Simulation summary

Within r2SCAN, Ni2ZnSi [Fm-3m, no. 225] is found to have a cell volume of 177.9 Å³, a number of formula units Z of 4 and a volume per atom of 11.12 Å³.